DFT results

Crystal  Space group  Theory  Remark  Result
Ag1 Cs1 Lu1 Te3  Cmcm, orthorhombic  r2SCAN+rVV10  -  intensity reflection coefficient at 450 nm 24 %; intensity reflection coefficient at 550 nm 16 %; intensity reflection coefficient at 633 nm 10 %; intensity reflection coefficient at 650 nm 10 %
Nd1 Pt1  Pnma, orthorhombic  DFT (r2SCAN)  -  elastic stiffness C11 124 GPa; elastic stiffness C12 87.1 GPa; elastic stiffness C13 72.6 GPa; elastic stiffness C22 138 GPa; elastic stiffness C23 92.6 GPa; elastic stiffness C33 151 GPa
In3 Rh2 Zr2  C2/m, monoclinic  DFT (r2SCAN)  -  Fermi-level density of states 0.53 per eV per atom
AuSnAs  C2  DFT-PBEsol  -  volume 24.2 Å^3/atom
N4 Nb2 Ti1  Cmcm, orthorhombic  DFT (r2SCAN)  -  magnetic moment 0.00 μB/atom
Cr1 Ir3 La2 P4  P$\bar{4}$m2, tetragonal  DFT (r2SCAN)  metallic, and in good metals electrons carry most of the heat  K/G 1.93; v$_l$ 5.16 km s⁻¹; speed of sound (transverse waves) 2.86 km s⁻¹; mean sound velocity v$_m$ 3.18 km s⁻¹; Debye temperature θ$_D$ 367 K; minimum lattice thermal conductivity κ$_{min}$ 0.91 W/m-K
BaPtAs  P-6m2  PET-OMat-S (machine-learned potential)  -  wavenumber of the lowest-lying optical phonon at the Brillouin zone centre (negative if imaginary) 53.43 1/cm
MgPuCl6  C2/m  r2SCAN+rVV10 shifted to the HSE06 gap  -  computed offset of the absorption onset above the band gap 0.12 eV; E$_{onset}$ (direct absorption, α = 10/μm) 3.42 eV; absorption coefficient at 589 nm from direct transitions 0.00 per μm; η$_{max}$ of an ideal 0.5 μm thick solar cell (direct transitions only) 7.5 %